r2SCAN meta-GGA gives Zr2TiZn5 [I4/mmm, No. 139] a states at the Fermi level of 0.36 per eV per atom.
r2SCAN meta-GGA predicts that amorphous Al0.55Si0.45O0.99N0.49 (remark: a learned potential made the glass) has a formation energy of -2.330 eV/atom.
PET-OMat-S (machine-learned potential) predicts that HfZrCN [P-3m1] (4 + 4 superlattice) has a volume of 12.4 Å³ per atom.
r²SCAN+rVV10 gives PaHCl2 [P6_3/mmc, No. 194] a plasma frequency of 0.30 eV, a rms Fermi velocity of 1.53 ×10⁵ m/s, a resistivity times mean free path of 928 ×10⁻¹⁶ Ω m², a lowest plasma frequency of 0.02 eV, a highest plasma frequency of 0.36 eV and a resistivity times mean free path along best axis of 621 ×10⁻¹⁶ Ω m².